Simulation summary

r²SCAN+rVV10 with HSE06 band edges gives phosphorus-site carbon in tetragonal CuIn3P2Te2 (space group P-4m2, tetragonal) (under the most favorable growth conditions for the defect) a formation energy with Fermi level at valence band top (charge 0) of 3.03 eV and a formation energy with Fermi level at valence band top (charge -1) of 3.08 eV. r2SCAN predicts that trigonal Ba3Bi2 (space group P-3m1, trigonal) has an energy of formation of -1.16 eV per atom. r²SCAN+rVV10 gives the rhombohedral CuAlO2(01-12)/hexagonal CdS(10-10) interface a work of separation of 0.52 J/m², a shortest distance across of 2.34 Å and an interface dipole of -0.42 eV. HSE06+SOC predicts that holes in triclinic B4O11Sc2Sr2 (space group P-1, triclinic) has a Seebeck coefficient at 600 K (doping 1e+18 per cm³) of 752 μV/K, a Seebeck coefficient at 600 K (doping 1e+19 per cm³) of 554 μV/K, a Seebeck coefficient at 600 K (doping 1e+20 per cm³) of 356 μV/K and a Seebeck coefficient at 600 K (doping 1e+21 per cm³) of 161 μV/K. r²SCAN+rVV10 predicts that orthorhombic CoMn3P3 (space group Pnma, orthorhombic) has a volume of 12.7 Å³ per atom. r2SCAN predicts that orthorhombic Mn3Ru (space group Cmcm, orthorhombic) has a largest atomic moment of 3.65 μB, a magnetisation of 0.82 T, a size of the spin polarisation at Fermi level of 20 % and a lead of parallel spins over the best other order of -375 meV per magnetic atom. GW (G0W0@r²SCAN) gives monoclinic AgGaO8S2 (space group C2/m, monoclinic) a calculated least direct gap of 6.53 eV, a quasiparticle weight at valence top of 0.81, a quasiparticle weight at conduction bottom of 0.86, a calculated band gap with spin-orbit coupling of 6.22 eV and a calculated least direct gap with spin-orbit coupling of 6.43 eV. r²SCAN+rVV10 gives amorphous Sn51Al30Ga19 oxide (remark: a learned potential made the glass) a harmonic heat capacity (100 K) of 0.168 J/(g K), a harmonic heat capacity (150 K) of 0.264 J/(g K), a harmonic heat capacity (200 K) of 0.342 J/(g K), a harmonic heat capacity (250 K) of 0.403 J/(g K), a harmonic heat capacity (300 K) of 0.450 J/(g K) and a harmonic heat capacity (400 K) of 0.510 J/(g K).